Simulation summary

Formula, Space group, Theory, Result
Li5Cd3, P63/mcm, r²SCAN+rVV10, cell volume 306.7 Å³; number of formula units Z 2
TaRh, No. 123, BEEF-vdW, cell volume (Z = 1) 32.10 Å³
Li2Ca4HgCd, No. 166, PBE+D3, cell volume (hexagonal axes) 660.4 Å³; number of formula units Z 3; volume per atom 27.51 Å³
Ni2Be, Pnma, r2SCAN meta-GGA, cell volume 112.0 Å³; number of formula units Z 4
SiSn, P63mc, GFN1-xTB (tight binding), cell volume 110.0 Å³; number of atoms in the cell 4
NbMo2Pt2Si6, Cm, PET-OMat-S (machine-learned potential), cell volume 322.0 Å³; number of formula units Z 2
Pt (platinum), -, DFT (PBEsol), cell volume (4 atoms) 60.06 Å³; volume per atom 15.01 Å³
RbScIn2Cl6, No. 146, SevenNet-l3i5 (machine-learned potential), cell volume (hexagonal axes) 1047 Å³; number of atoms in the cell 30